compound	space group	functional	remark	result
Sn	Pm-3m	PBE	-	volume of the unit cell (1 atom) 30.05 Å³
ordered CdS0.5Se0.5	P3m1	PET-MAD-S 1.6 (machine-learned potential)	-	volume of the unit cell (4 atoms) 108.1 Å³
Ga4Al2Sb2PN3	Pm	PBEsol	-	volume of the unit cell (Z = 1) 218.3 Å³
TiBaO3	Amm2	rigid-ion Morse (force field)	doubtful	volume of the unit cell (10 atoms) 128.3 Å³
Ti2GaN	P63/mmc	r2SCANh	-	volume of the unit cell (Z = 2) 102.2 Å³
C13H23BN2	P21	r2SCAN+rVV10	-	volume of the unit cell (78 atoms) 578.0 Å³
Ge2ScSbTe5	R3m	rev-vdW-DF2	-	volume of the unit cell (hexagonal axes) 809.2 Å³; number of atoms in the cell 27; volume per atom 29.97 Å³
CoLa2Ge	R3m	r2SCAN+rVV10	-	volume of the unit cell (hexagonal axes) 342.1 Å³; number of formula units Z 3; volume per atom 28.50 Å³
MgSnF6	R-3	PBEsol	-	volume of the unit cell (hexagonal axes) 330.2 Å³; number of formula units Z 3
Be	P63/mmc	r2SCAN0	-	volume of the unit cell (2 atoms) 15.78 Å³
LiFeSO4	Cmcm	PBE+U	-	volume of the unit cell 317.8 Å³; number of formula units Z 4
MoAl3C4	R-3m	PET-MAD-S 1.6 (machine-learned potential)	-	volume of the unit cell (hexagonal axes, 24 atoms) 233.4 Å³
Co2Si	Pnma	SevenNet-l3i5 (machine-learned potential)	-	volume of the unit cell (Z = 4) 127.9 Å³
SnRb2F6	P-3m1	rSCAN	-	volume of the unit cell 149.0 Å³; number of formula units Z 1
NbVSe5	Pnma	HSE06	-	volume of the unit cell (Z = 4) 912.7 Å³
K2Te	P4/nmm	SG4	-	volume of the unit cell 246.4 Å³; number of atoms in the cell 6
C26H20Mn2N4O12P2	P-1	r2SCAN+rVV10	-	volume of the unit cell (Z = 1) 672.5 Å³
RuO3	P6322	r2SCAN+rVV10	-	volume of the unit cell (Z = 2) 82.88 Å³
Bi2Ag3AsS6	P-3m1	PBE	-	volume of the unit cell (12 atoms) 256.8 Å³; volume per atom 21.40 Å³
Sn4Rh	Pmmn	PBE	-	volume of the unit cell 251.9 Å³; number of atoms in the cell 10
B2 PtSc	-	r2SCAN	-	volume of the unit cell 35.42 Å³; number of atoms in the cell 2; volume per atom 17.71 Å³
CaCu2SiSSe3	Cm	PET-OMat-S (machine-learned potential)	-	volume of the unit cell 359.6 Å³; number of atoms in the cell 16
Sn3Ga4Ti12C8	R3m	PBEsol	-	volume of the unit cell (hexagonal axes) 1117 Å³; number of formula units Z 3
Cr4CdCuO8	I-4m2	r2SCAN+U	-	volume of the unit cell (28 atoms) 302.7 Å³